DFT results

Q: What does band alignment (HSE06, as a correction to r²SCAN) give for a (201̄)-oriented monoclinic AlWO₄ surface (space group C2/m, #12) (against: water)?
A: The HER driving force of conduction-band electrons at pH 7 from HSE06 is -1.43 eV, the OER driving force of photogenerated holes at pH 7 from HSE06 is 2.55 eV and the lower of the HSE06 driving forces for hydrogen and oxygen evolution at pH 7 is -1.43 eV.